First-principles data

InAl3P2SbAs (space group Amm2), at 1.5 GPa
functional: r2SCAN meta-GGA
cell parameter a: 4.054 Å
b lattice parameter: 8.194 Å
length of lattice vector c: 11.52 Å
mass density: 3.945 g/cm^3
mean nearest-neighbour distance: 2.453 Å
shortest In–neighbor distance in the first coordination shell: 2.519 Å